DFT results

Calculations on AlCuV₂ (P2₁/m) with DFT-r2SCAN yield a shear modulus of 60.2 GPa, a Young's modulus of 161 GPa, a Poisson ratio of 0.33, a density of 6.06 g/cm³, a hydrostatic bulk modulus of 159 GPa and a universal anisotropy index of 5.0.
With r2SCAN+rVV10 with HSE06 band edges, we obtain for F-43m AlP(110) on F-43m BeS(110) a valence offset (film less substrate) of 1.10 eV and a conduction offset (film less substrate) of -0.712 eV.
Calculations on PtCuF₆ (R3̄) (-1% uniaxial strain along [0001]) with SevenNet-0 (machine-learned potential) (remark: without LO-TO splitting) yield a highest zone-center phonon of 517 cm⁻¹.
With DFT-r2SCAN, we obtain for AlGa₃O₆ (P1̄) a rms displacement along one axis (O, 0 K) of 5.1 pm, a rms displacement along one axis (O, 300 K) of 7.0 pm, a rms displacement along one axis (Al, 0 K) of 4.3 pm, a rms displacement along one axis (Al, 300 K) of 6.1 pm, a rms displacement along one axis (Ga, 0 K) of 3.5 pm and a rms displacement along one axis (Ga, 300 K) of 6.2 pm.